Computed values

formula & symmetry & method & remark & result \\
\hline
Ni3Ge(100) on a Bi2O2Se(112) substrate & - & r2SCAN+rVV10 & this method failed a lab check: work of separation & work of separation W_sep 2.15 J/m^2 \\
β-SrBr2 & - & LDA & - & lowest zone-center optical phonon frequency (negative if imaginary) 117.8 cm⁻¹ \\
Ba3Ce2O5Cl2 & I4/mmm & r2SCAN+U & - & E_form -3.25 eV per atom \\
La5Sb2Te(001) slab & P4/mmm, tetragonal & RPBE & on the La side of (001), next to La and Sb & final-state energy EFS for N2 dissociation (adjacent fragments, RPBE) -2.40 eV \\